Calculated properties

Compound; Symmetry; Method; Tc (μ* = 0.10, no 4f moments) [K]; Tc (μ* = 0.16, no 4f moments) [K]
SmIrIn2; Cmcm; r2SCAN; 1.1; 0.31